We ran r²SCAN on an AlCo2Mo(110) slab [P4/mmm] (thickness t = 7.6 Å) and found that its surface energy γ is 2.90 J m-2.
When a F6GaRu(01-12) slab [R-3] (top layer F, then 2 F) is calculated with r²SCAN, the surface energy γ is 0.69 J m-2.
We ran r²SCAN on an Al8Mn4Sc(101) slab [I4/mmm] and found that its surface energy γ is 1.68 J m-2.
When a BiSc2Se(10-10) slab [R-3m] (thickness t = 6.9 Å) is calculated with r²SCAN, the surface energy γ is 0.72 J m-2.
We ran r2SCAN+D3(BJ) on a CdK2S4Sn(001) slab [I-42m] (thickness t = 16.8 Å) and found that its surface energy γ is 1.00 J m-2.
We ran r2SCAN+rVV10 on the (001) surface of beta-AuSe [C2/m] (ending in half a plane of Au over Se) and found that its surface energy γ is 0.51 J m-2.
When a Ta2CH(01-11) slab [P3m1] is calculated with r²SCAN, the surface energy γ is 1.87 J m-2.
We ran r²SCAN on an AgAuCdLa2(130) slab [Cmmm] and found that its surface energy γ is 0.89 J m-2.
When an AgO4Ru(103) slab [I41/a] is calculated with r²SCAN, the surface energy γ is 0.42 J m-2.
When the (102) surface of HoCoC [P42/mmc] is calculated with r²SCAN, the surface energy γ is 2.00 J m-2.
When the (10-11) surface of Rb2Tl4O7 [P-31m] is calculated with r2SCAN+rVV10, the surface energy γ is 0.75 J m-2.
When an As3CuGe2(100) slab [Imm2] (thickness t = 7.9 Å) is calculated with TM (remark: doubtful: it includes the strain energy of another functional's geometry), the surface energy γ is 0.68 J m-2.
When a Mg4O16OsTi5(10-2) slab [P1] is calculated with r²SCAN (remark: may be polar), the surface energy γ is 1.22 J m-2.
When an ordered TiTa0.5Nb3.5Te8(0001) slab [P-6m2] is calculated with r2SCAN+rVV10, the surface energy γ is 0.65 J m-2.
When a high-temperature barium metagermanate(011) slab (top layer BaO, then O) is calculated with r²SCAN, the surface energy γ is 0.77 J m-2.
When a Bi2Sb(021) slab [Pmma] is calculated with r2SCAN+rVV10, the surface energy γ is 0.34 J m-2.
When a GeMnO5Ti(011) slab [P-1] is calculated with r2SCAN+U, the surface energy γ is 1.03 J m-2.
When the (001) surface of TaRu2 [Pnma] is calculated with r²SCAN, the surface energy γ is 2.87 J m-2.
We ran r²SCAN on a CaF10Ti2(100) slab [C2] (top layer 2 F, then CaTi2F6) and found that its surface energy γ is 0.25 J m-2.
We ran r²SCAN on the (112) surface of Ti2Cu2GeSi [I4mm] and found that its surface energy γ is 1.62 J m-2.
When a Ba4Ge2LiN5O(10-2) slab [P-1] is calculated with r²SCAN, the surface energy γ is 0.55 J m-2.
We ran r2SCAN+rVV10 on a CuKSe4(001) slab [P212121] and found that its surface energy γ is 0.26 J m-2.
We ran PBEsol on an AsBi2Cs3O12V2(22-1) slab [C2/c] and found that its surface energy γ is 0.32 J m-2.
When the (100) surface of chalcopyrite MgSnAs2 [I-42d] is calculated with r²SCAN, the surface energy γ is 0.74 J m-2.
When the (100) surface of MgZn2S2Te [Imm2] (6.0 Å film) is calculated with LDA (remark: doubtful: it includes the strain energy of another functional's geometry), the surface energy γ is 0.56 J m-2.
When the (100) surface of BaAuIn2Ge [I4mm] (7.0 Å film) is calculated with r2SCAN+SOC, the surface energy γ is 0.68 J m-2.
When the (001) surface of beta-Ta [P42/mnm] (ending in half a plane of Ta over 11 Ta) is calculated with r²SCAN, the surface energy γ is 2.76 J m-2. Experimentally, Ta (Im-3m) has a mean surface energy of 2.5 J/m² (solid-vapor, at the melting point).
When the (20-1) surface of Dy2RhGa3 [Cm] is calculated with r²SCAN, the surface energy γ is 1.03 J m-2.
When a Mg3O4V(121) slab [P2/c] (top layer Mg3O4V, then Mg3O4V) is calculated with r2SCAN+U, the surface energy γ is 1.17 J m-2.
We ran r²SCAN on a Hg3Mg8S12Zr(010) slab [P1] and found that its surface energy γ is 0.38 J m-2.
When a Ge2Ti2V(101) slab [P4/mbm] (thickness t = 6.2 Å) is calculated with rev-vdW-DF2 (remark: doubtful: it includes the strain energy of another functional's geometry), the surface energy γ is 2.18 J m-2.
When a full-Heusler GeRu2Ti(110) slab is calculated with r2SCAN+rVV10, the surface energy γ is 2.75 J m-2.